Calculations on Ca3RhCu (space group Pmmn) with r2SCAN yield a calculated bandgap of 0.0 eV.

With r2SCAN+U, we obtain for Co₂Fe₃Nb(PO₄)₆ (space group R3, rhombohedral) a number of electrons in occupied 3d states per Co atom of 7.1, a DOS-weighted average of E − E_VBM over occupied Co 3d states of -2.56 eV, a number of electrons in occupied 3d states per Fe atom of 5.6, a DOS-weighted average of E − E_VBM over occupied Fe 3d states of -5.66 eV, a number of electrons in occupied 4d states per Nb atom of 2.5 and a DOS-weighted average of E − E_VBM over occupied Nb 4d states of -5.10 eV.

Calculations on CuGeON (space group Pmc2₁, orthorhombic) with r2SCAN yield an rms atomic displacement of copper per Cartesian direction at 0 K of 0.046 angstrom, an rms atomic displacement of germanium per Cartesian direction at 0 K of 0.035 angstrom, an rms atomic displacement of oxygen per Cartesian direction at 0 K of 0.060 angstrom and an rms atomic displacement of nitrogen per Cartesian direction at 0 K of 0.050 angstrom.

With r2SCAN, we obtain for Ru₂WGa (space group Fm3̄m, cubic) a bare conduction-electron plasma energy E_p of 3.81 eV, a lowest plasmon energy of 15.90 eV, a percentage of solar radiation absorbed by an opaque slab of 48 %, a visible light transmittance of a 10 nm film of 14 % and a mean imaginary dielectric constant ε₂ due to interband transitions at wavelengths of 800 to 2500 nm of 19.

Calculations on p-type transport in Bi₂TeI (space group R3̄m, rhombohedral) with r2SCAN + spin-orbit coupling (remark: The undoped crystal's own electrons and holes change the coefficient by 10 μV/K or more up to 10²⁰ per cm³ at 300 K, up to 10²⁰ at 600 K and up to 10²¹ at 900 K, and the second set's often at heavier doping and lower temperature too. Those values, of which some even have their sign reversed, hang on the overlap, and on giving electrons and holes the same relaxation time. r2SCAN can close a real gap. HSE06 gives these bands no gap) yield a thermopower at 600 K for a doping level of 1e+19 cm⁻³ of -2 μV K⁻¹, a thermopower at 600 K for a doping level of 1e+20 cm⁻³ of 20 μV K⁻¹ and a thermopower at 600 K for a doping level of 1e+21 cm⁻³ of 30 μV K⁻¹.

Calculations on Sr₆HoSc(BO₃)₆ (space group R3̄, rhombohedral) (at 600 kelvin) with r2SCAN yield a wavenumber below which vibrational modes carry 50% of the heat current of 51 cm-1 and a wavenumber below which vibrational modes carry 90% of the heat current of 237 cm-1.

Calculations on Ir₃PtGaGe₃ (space group Pm, monoclinic) with r2SCAN yield a volume per atom of 16 Å³ per atom.

Calculations on p-type transport in Sr₅Ge₂N₆ (space group C2/c, monoclinic) with HSE06 + spin-orbit coupling yield a thermopower at 300 K for a doping level of 1e+18 cm⁻³ of 596 μV K⁻¹, a thermopower at 300 K for a doping level of 1e+19 cm⁻³ of 398 μV K⁻¹ and a thermopower at 300 K for a doping level of 1e+20 cm⁻³ of 205 μV K⁻¹.